Simulation summary

At the the study of a defect (r2SCAN, along one configuration coordinate) level, the point defect Fe_{Co} in Ta4Co5Sb5 (I-4) shows a room-temperature linewidth of the acceptor emission band of 0.27 eV and a Huang–Rhys parameter S of the defect center of 8.3.